Computed values

## Mg0.636Pb0.364S (Fm-3m), statistically disordered mixed crystal
r2SCAN+rVV10 results
mean separation between nearest-neighbor lead and sulfur atoms: 2.90 angstrom
mean separation between nearest-neighbor magnesium and sulfur atoms: 2.69 angstrom

## YRuAl (Pbcm)
r2SCAN results
lightness (L*): 78
CIE a*: 0.00
color parameter b*: -1
CIELAB chroma C*: 1

## Pb2PuO5 (C2/m)
r2SCAN results
enthalpy of formation: -1.98 eV per atom

## Ca0.5Sr0.5SnO3/Sr0.5Ba0.5GeO3 heterojunction grown on SrTiO3(001)
a dielectric-dependent hybrid+SOC results
remark: this method failed a lab check: barrier for electrons
conduction band offset ΔEc (positive if lower in Ca0.5Sr0.5SnO3): -2.707 eV